First-principles data

## fergusonite LaNbO4 (C2/c)
r²SCAN+U results
net moment: 0.00 μB per formula unit